DFT results

According to r²SCAN, monoclinic AgBi₃O₆ (P2/m) has a unit cell volume (Z = 1) of 153.1 Å³.